Crystal	Space group	Case	Method	Result
MgSnO3	R3c	H_{i}, in the growth that favours it most	r²SCAN with HSE06 band edges	formation energy with Fermi level at valence band top (charge +1) -2.07 eV; formation energy with Fermi level at valence band top (charge 0) 2.03 eV
CoSn	P2_1/m	-	HSE06	volume 15 Å³ per atom